Simulation summary

Task: estimate the hybrid DFT (HSE06) result for a complex of silicon substituting for lanthanum and germanium substituting for lanthanum (Si_La–Ge_La) in hexagonal La₂O₃ (remark: shallow levels aren't counted).
Answer: highest stable q 2 e

Task: estimate the hybrid DFT (HSE06) result for interstitial lithium (Liᵢ) in α-quartz SiO₂ (remark: shallow levels aren't counted).
Answer: highest stable q 1 e

Task: estimate the hybrid DFT (HSE06) result for a complex of the carbon vacancy and oxygen substituting for carbon (V_C–O_C) in 3C-SiC (F-43m, cubic) (remark: shallow levels aren't counted).
Answer: highest stable q 4 e and lower limit of the stable charge-state range 0 e

Q: What does hybrid DFT (HSE06) give for a complex of iron substituting for gallium and fluorine substituting for oxygen (Fe_Ga–F_O) in beta-Ga₂O₃ (remark: shallow levels aren't counted)?
A: The highest stable q is 2 e and the lower limit of the stable charge-state range is 0 e.

Q: What does hybrid DFT (HSE06) give for a complex of zirconium substituting for indium and tungsten substituting for indium (Zr_In–W_In) in bixbyite In₂O₃ (Ia-3, cubic) (remark: shallow levels aren't counted)?
A: The highest stable q is 4 e and the lower limit of the stable charge-state range is 3 e.

Task: estimate the hybrid DFT (HSE06) result for a complex of silicon substituting for aluminum and carbon substituting for nitrogen (Si_Al–C_N) in aluminum nitride AlN (remark: shallow levels aren't counted).
Answer: highest stable q 2 e and lower limit of the stable charge-state range 0 e

Q: What does hybrid DFT (HSE06) give for a complex of the gallium vacancy and iron substituting for gallium (V_Ga–Fe_Ga) in gallium nitride GaN (remark: shallow levels aren't counted)?
A: The highest stable q is 1 e and the lower limit of the stable charge-state range is -3 e.

Q: What does hybrid DFT (HSE06) give for a complex of magnesium substituting for silicon and hafnium substituting for silicon (Mg_Si–Hf_Si) in beta-Si₃N₄ (P6₃/m, hexagonal) (remark: the host may rearrange around Hf_Si–Mg_Si(+1); shallow levels aren't counted)?
A: The highest stable q is 1 e.

Q: What does hybrid DFT (HSE06) give for Be on C's site next to P on C's site in C (Fd-3m) (remark: shallow levels aren't counted)?
A: The highest stable q is 1 e and the lower limit of the stable charge-state range is -1 e.

Task: estimate the hybrid DFT (HSE06) result for a complex of chlorine substituting for oxygen and carbon substituting for oxygen (Cl_O–C_O) in m-ZrO₂ (remark: the host may rearrange around C_O–Cl_O(+7); C_O–Cl_O(+7) may not be converged; a level of C_O–Cl_O may be missing; shallow levels aren't counted).
Answer: highest stable q 7 e

Q: What does hybrid DFT (HSE06) give for a complex of strontium substituting for hafnium and fluorine substituting for oxygen (Sr_Hf–F_O) in monoclinic HfO₂ (remark: the host may rearrange around F_O–Sr_Hf(+2); a lower state of F_O–Sr_Hf(+2) may be missing; shallow levels aren't counted)?
A: The highest stable q is 2 e.